| crystal | symmetry | case | theory | remark | Sommerfeld constant [mJ/(mol K²)] |
|---|---|---|---|---|---|
| MoNbO$_{5}$ | P4/nmm, #129 | - | PBEsol+DMFT | - | 9.723 |
| AlAuCo | F-43m, #216 | - | PBEsol+DMFT | not the ground state | 14.961 |
| AgTaWMo | Pm | - | PBEsol+DMFT | - | 8.020 |
| Co$_{2}$CaBP | I4mm, #107 | - | PBEsol+DMFT | - | 5.665 |
| NiTe | R3m | on the lattice of PdTe | PBEsol+DMFT | - | 4.506 |
| Rh2CoAl3 | P4/mmm | - | PBEsol+DMFT | - | 6.528 |
| NiTaSi | F-43m, #216 | - | PBEsol+DMFT | - | 5.292 |
| Al$_{3}$Mo$_{2}$ | Fdd2, #43 | - | PBEsol+DMFT | - | 8.915 |
| Co$_{2}$Al | Fd-3m, #227 | - | PBEsol+DMFT | - | 10.308 |
| Mo$_{4}$SiCN$_{2}$ | Pmm2, #25 | - | PBEsol+DMFT | - | 9.824 |
| Ni$_{5}$Si | Cmmm, #65 | (010) surface plane, d$_{slab}$ = 5.1 Å | PBEsol+DMFT | - | 58.308 |
| L21 AlCo$_{2}$Ti | - | (110) surface plane, d$_{slab}$ = 4.1 Å | PBEsol+DMFT | - | 10.696 |
| PtCo$_{2}$ | P-3m1, #164 | - | PBEsol+DMFT | - | 53.91 |
| NbTiLa$_{2}$Ge$_{2}$ | P-4m2, #115 | (001) plane strained biaxially by -1% | PBEsol+DMFT | - | 17.628 |
| D019 SnTi$_{3}$ | - | uniaxial strain ∥ [0001]: -0.75% | PBEsol+DMFT | - | 15.268 |
| Ni$_{3}$Ta | Pmmn, #59 | under uniaxial strain of +2% in the [100] direction, other dimensions fixed | PBEsol+DMFT | - | 6.800 |
| NiNb$_{3}$Ta$_{2}$ | R-3m, #166 | - | PBEsol+DMFT | - | 20.268 |
| Nb$_{2}$HfN | P4/nmm, #129 | - | PBEsol+DMFT | - | 7.124 |
| YRuSi | P4/nmm | (100) surface, 6.2 Å film | PBEsol+DMFT | - | 5.445 |
| TiCoNiAl | Pmmm | - | PBEsol+DMFT | - | 9.756 |
| Ni$_{3}$CoSrO$_{8}$ | R-3m, #166 | - | PBEsol+DMFT | - | 20.72 |
| D019 Fe3Ge | P63/mmc | +2.4% uniaxial strain along [0001], other dimensions held | PBEsol+DMFT | - | 105.28 |
| V | Pm-3n, #223 | (001) surface plane, d$_{slab}$ = 8.9 Å | PBEsol+DMFT | - | 6.400 |
| Ir$_{9}$CrV$_{2}$ | P4/mmm, #123 | - | PBEsol+DMFT | - | 43.06 |